DFT results

| Compound | Symmetry | Case | Method | Remark | Result |
|---|---|---|---|---|---|
| Hf7ZrO16 | P-1 | Al incorporated on the Zr sublattice | r²SCAN with HSE06 band edges | - | no-phonon line energy for electron trapping by the defect in charge state 0 4.45 eV; Franck–Condon shift for electron capture at charge 0 1.24 eV; average phonon energy for electron capture in charge state 0 51 meV; lower bound to the Huang-Rhys S factor for electron capture at a centre in charge state 0 24.3; classical barrier for electron capture by multiphonon emission at a center of charge 0 2.06 eV; emission maximum assuming radiative electron capture by a center of charge 0 3.21 eV |
| BiCo2BP2O10 | P21/m | - | r²SCAN+U | - | dNN(B–O) 1.45 Å; dNN(P–O) 1.52 Å; dNN(Co–O) 2.07 Å; dNN(Bi–O) 2.15 Å |
| MnNiSn | F-43m | - | r2SCAN meta-GGA | - | net magnetic moment μ 1.24 μB/atom |
| Ag2MgF4 | I4/mmm | - | r²SCAN + SOC | - | r²SCAN bandgap including SOC 1.83 eV |
| Ca3SbAs | Cmce | - | r²SCAN+rVV10 | - | mean Bader charge on calcium atoms 1.38 e; mean Bader charge on antimony atoms -2.06 e; mean Bader charge on arsenic atoms -2.07 e |
| P21/c Ba2Bi2O5(100) on Fm-3m NaCl(100) | - | - | r²SCAN+rVV10 with HSE06 band edges | - | valence band step from the substrate to the film 2.17 eV; conduction band step from the substrate to the film -1.79 eV |
| BaZr4(PO4)6 | R-3 | - | r2SCAN meta-GGA | - | 15 component of the elastic stiffness tensor in Voigt notation -2.6 GPa |
| NiGa2Sb3 | Pm | - | r²SCAN+rVV10 | - | crystal density 6.38 g cm⁻³; energy above the lowest-energy combination of other phases 74 meV per atom; cohesive energy per atom 3.39 eV atom⁻¹; DOS(EF) 0.21 per eV per atom |
| SrMgAl | C2/m | - | r2SCAN meta-GGA | - | g(EF) 0.61 per eV per atom |
| HfPt2Se5Te | P3m1 | -0.75% biaxial strain in the (0001) plane | HSE06 hybrid DFT | doubtful: the average over energy may be far from the value at the Fermi level itself, and can even change the other way | mean density of states in a window of roughly ±0.2 eV centred on EF 0.066 states/eV per atom |
| Y2MgAu4Si3 | P-4m2 | - | r2SCAN meta-GGA | - | plasma energy 4.20 eV; RMS Fermi velocity 6.61 ×10⁵ m/s; product of resistivity and mean free path 19.9 ×10⁻¹⁶ Ω m²; ωp,min 3.79 eV; ħω_p (max) 4.39 eV; resistivity–mean free path product along the best axis 18.1 ×10⁻¹⁶ Ω m² |
| Hf3NbSe8 | P-6m2 | - | M06-SX | - | mean density of states in a window of roughly ±0.4 eV centred on EF 0.183 states/eV per atom |
| SiGe | P-3m1 | -1.5% isotropic strain within the (0001) plane | PET-OMat-S (machine-learned potential) | - | strain energy per atom 5.779 meV per atom; half-trace of the in-plane stress tensor (compression negative) -2.862 GPa |
| Ca2Ga2O5 | Ima2 | (0 1 0) surface | r2SCAN meta-GGA | on (010), nearest to Ga and O | dissociation barrier of adsorbed H2 (r2SCAN) 0.35 eV; r2SCAN E_act for surface dissociation of H2 (gas-phase initial state) 0.238 eV; r2SCAN transition-state energy for H2 dissociation 0.24 eV |
| MgPdAu6 | I4/mmm | -1.6% isotropic strain within the (001) plane | DFT (PBEsol) | doubtful | strain energy per atom 3.488 meV per atom |
| Gd3AlO6 | Cmc2_1 | - | r²SCAN and HSE06 | - | highest electromechanical coupling k² in the thickness-shear mode 1.3 %; maximum e31,f of a clamped film 0.43 C m⁻²; max. energy harvesting FoM 1.5 GPa |